First-principles data

[r2SCAN+rVV10] glassy ZnO-GeO2-In2O3-Al2O3 (29.9 mol% GeO2, 10.2 mol% In2O3 and 9.6 mol% Al2O3, balance ZnO) (remark: a learned potential made the glass): vibrational entropy S_vib at room temperature = 2.44 k_B per atom, ZPE = 70.0 meV atom⁻¹
[DFT-r2SCAN] CoPtSi (cobalt platinum silicide) (F-43m, No. 216): minimum optical phonon frequency ω_min at the Γ point (imaginary modes negative) = 235.7 cm-1, orientation-averaged linear thermal expansion coefficient αL(300 K) = 7.158 10⁻⁶/K, mode-averaged Grüneisen parameter at room temperature = 1.748, molar heat capacity at constant pressure and 300 K = 67.59 J/(mol K), entropy at 298.15 K = 80.37 J/(mol K)
[DFT-PBEsol] face-centered cubic elemental lead (Pb): orientation-averaged linear thermal expansion coefficient αL(300 K) = 23.72 10⁻⁶/K, mode-averaged Grüneisen parameter at room temperature = 2.394, molar heat capacity at constant pressure and 300 K = 26.47 J/(mol K), entropy at 298.15 K = 62.13 J/(mol K); vs experimental value: linear thermal expansion coefficient = 28.8 10⁻⁶/K (291 K, comparison with fused quartz), Grüneisen parameter = 2.65 (fcc, from thermal expansion, bulk modulus and heat capacity), heat capacity = 26.9 J/(mol K) (face-centered cubic), standard entropy = 64.8 J/(mol K) (fcc, 298 K)
[DFT-r2SCAN] La6SnSb (lanthanum tin antimonide) (P4/mmm, No. 123): distance to the convex hull = 45 meV atom⁻¹, cohesive energy Ec = 4.31 eV per atom, D(EF) = 1.28 per eV per atom, band-structure Sommerfeld coefficient γ_band = 24.16 mJ/(mol K²), mass density = 7.00 g/cm3, heat of formation with spin-orbit effects included = -0.637 eV per atom
[DFT-r2SCAN] intermetallic Ag3Sn (Fm-3m, No. 225): distance to the convex hull = 55 meV atom⁻¹, cohesive energy Ec = 2.91 eV per atom, D(EF) = 0.22 per eV per atom, band-structure Sommerfeld coefficient γ_band = 2.08 mJ/(mol K²), mass density = 9.67 g/cm3, heat of formation with spin-orbit effects included = 0.058 eV per atom; vs experimental value: Ag3Sn (Cu3Ti type (oP8), Pmmn): density = 9.93 g/cm³; Ag3Sn (Pmmn): formation enthalpy = -16.8 kJ/mol, or -0.0435 eV/atom (298 K)
[PBEsol+DMFT] iron sesquisulfide (Fe2S3) (R-3c, No. 167): electronic specific-heat coefficient γ = 7.055 mJ/(mol K²)
[PBEsol+DMFT] intermetallic Ti2FeCo (P4/mmm, No. 123): electronic specific-heat coefficient γ = 12.948 mJ/(mol K²)
[DFT-r2SCAN] Zr2Cr4Zn3N3 (C2/c): distance to the convex hull = 118 meV atom⁻¹, cohesive energy Ec = 4.40 eV per atom, D(EF) = 0.35 per eV per atom, band-structure Sommerfeld coefficient γ_band = 10.0 mJ/(mol K²), mass density = 6.89 g/cm3
[PBEsol+DMFT] TaMoN2 (tantalum molybdenum nitride) (P-3m1, No. 164), (11-20) surface, 4.3 Å film: electronic specific-heat coefficient γ = 7.488 mJ/(mol K²)
[PBEsol+DMFT] B2 TiRu (Pm-3m, No. 221), +6.75% shear strain between [110] and [001]: electronic specific-heat coefficient γ = 1.310 mJ/(mol K²)
[DFT-r2SCAN] LiDyS2 (lithium dysprosium sulfide) (R-3m, No. 166): vib. entropy (50 K) = 11.2 J/(mol K), vib. entropy (100 K) = 37.6 J/(mol K), vib. entropy (200 K) = 87.6 J/(mol K), vib. entropy (298 K) = 123.2 J/(mol K), vib. entropy (600 K) = 190.0 J/(mol K), vib. entropy (1000 K) = 240.4 J/(mol K)
[DFT-r2SCAN] intermetallic KNa9Tl3 (C2/m, No. 12): distance to the convex hull = 15 meV atom⁻¹, cohesive energy Ec = 1.38 eV per atom, D(EF) = 0.42 per eV per atom, band-structure Sommerfeld coefficient γ_band = 12.7 mJ/(mol K²), mass density = 3.25 g/cm3, heat of formation with spin-orbit effects included = -0.109 eV per atom